First-principles data

r2SCAN+rVV10 predicts that MoO2(100) (P4_2/mnm)/AlN(11-20) (P6_3mc) has a d_min (film–substrate) of 1.75 Å and an interface dipole barrier of 1.70 eV.
r2SCAN+rVV10 predicts that TaBO4(110) (I4_1/amd)/Si(100) (Fd-3m) has a d_min (film–substrate) of 1.74 Å and an interface dipole barrier of 0.238 eV.
r2SCAN+rVV10 predicts that NbN(10-10) (P-6m2)/GdGaO3(100) (Pnma) has a d_min (film–substrate) of 1.99 Å and an interface dipole barrier of 0.72 eV.
r2SCAN+rVV10 gives Cmcm Nb2B3(010) on Fm-3m CrN(100) a d_min (film–substrate) of 2.06 Å and an interface dipole barrier of 0.65 eV.
r2SCAN+rVV10 predicts that FeAs2(101) (Pnnm)/AgLaOS(001) (P4/nmm) has a d_min (film–substrate) of 2.51 Å.
r2SCAN+rVV10 predicts that Im-3m Ta(110) on R-3c Cr2O3(01-12) has a d_min (film–substrate) of 2.06 Å and an interface dipole barrier of 0.934 eV.
r2SCAN+rVV10 predicts that TaSb2(001) (C2/m)/AgAlSe2(101) (I-42d) has a d_min (film–substrate) of 2.60 Å and an interface dipole barrier of -1.05 eV.
r2SCAN+rVV10 predicts that Mg(10-11) (P6_3/mmc)/SrAgP(10-10) (P6_3/mmc) has a d_min (film–substrate) of 2.58 Å and an interface dipole barrier of 0.352 eV.
r2SCAN+rVV10 gives C2/m TaAs2(20-1) on P63/mmc NiSb(0001), fit 2 a d_min (film–substrate) of 2.15 Å and a contact potential difference Φ(TaAs2) − Φ(NiSb) of 0.619 eV.
r2SCAN+rVV10 gives ZrAl3(001) (I4/mmm)/NaF(100) (Fm-3m) a d_min (film–substrate) of 2.37 Å and an interface dipole barrier of 2.96 eV.
r2SCAN+rVV10 gives ScS(100) (Fm-3m)/ZnSe(100) (F-43m) a d_min (film–substrate) of 2.45 Å and an interface dipole barrier of -0.930 eV.
r2SCAN+rVV10 predicts that HfRu(110) (Pm-3m)/B4C(010) (Cm) has a d_min (film–substrate) of 2.12 Å and an interface dipole barrier of -0.206 eV.
r2SCAN+rVV10 gives ZrRu(110) (Pm-3m)/Zr3GeO8(101) (I-42m), fit 2 a d_min (film–substrate) of 2.10 Å and an interface dipole barrier of 1.45 eV.
r2SCAN+rVV10 gives Pd(110) (Fm-3m)/TiS3(001) (P2_1/m) a d_min (film–substrate) of 2.29 Å and an interface dipole barrier of -0.318 eV.
r2SCAN+rVV10 predicts that C2/m Nb6C5(110) on P21/c GeS2(001) has a d_min (film–substrate) of 2.13 Å and an interface dipole barrier of -1.85 eV.
r2SCAN+rVV10 predicts that Ti(10-10) (P6_3/mmc)/BaZrO3(100) (Pm-3m) has a d_min (film–substrate) of 1.94 Å and an interface dipole barrier of 1.04 eV.